First-principles data

According to HSE06 hybrid DFT, C2HAg2ClN2S2 [P2_1/c] has a calculated least direct gap of 3.24 eV and a calculated band gap with spin-orbit coupling of 3.20 eV.